InB3P3As (space group Cm, No. 8)
functional: GGA-PBEsol
cell volume V: 242.6 Å³
number of formula units Z: 2
volume per atom: 15.16 Å³